Zr2Nb5 (R-3m)
functional: r²SCAN+rVV10
unit-cell volume (hexagonal axes): 400.5 Å³
number of atoms in the cell: 21

Sr3CdFe2O6 (C2/m)
functional: PET-OMat-S (machine-learned potential)
unit-cell volume: 357.7 Å³
number of formula units Z: 2